crystal  symmetry  system  functional  result
NaPrRuH₆  P4₂/mmc  -  PET-OMat-S (machine-learned potential)  bulk modulus K 54 GPa
Zr₃Mn₃N  Fd3̄m  -  r2SCAN  net magnetic moment μ 0.01 μB/atom
BiSbTe₃  -  isolated sheet, uniaxially strained by +4% along a shortest lattice vector  PET-OMat-S (machine-learned potential)  strain energy 7.089 meV atom⁻¹; uniaxial membrane stress (negative in compression) 1.652 N/m
CsCl-type USb  -  -  r2SCAN  ΔE relative to the B1 phase 105.8 meV atom⁻¹; Poisson's ratio (Hill) 0.337; polycrystalline P-wave velocity 3.314 km s⁻¹; v_t (polycrystal) 1.645 km s⁻¹; θ_D from elastic constants 184.5 K
Na₂Ba₂B₁₀O₁₇(OH)₂  C2  electrons as charge carriers  r2SCAN+SOC  thermopower at 900 K for a doping level of 1e+18 cm⁻³ -582 μV/K; thermopower at 900 K for a doping level of 1e+19 cm⁻³ -384 μV/K; thermopower at 900 K for a doping level of 1e+20 cm⁻³ -195 μV/K; thermopower at 900 K for a doping level of 1e+21 cm⁻³ -54 μV/K
ordered BaSrSi₀.₅Ge₀.₅  P4̄m2  -  PBEsol  E_form -0.40 eV/atom
Ba₄TiAs₄  P4̄3n  -  r2SCAN+rVV10  density 4.89 g/cc; ΔE vs. competing phases -48 meV atom⁻¹; E_coh per atom 4.26 eV/atom
SrGe₂Br₅Cl  Cm  -  r2SCAN  lowest optical-branch frequency at the BZ center (negative for an imaginary mode) -99.57 cm^-1; average ε_∞ 4.013; long-wavelength index of refraction (isotropic average) 2.003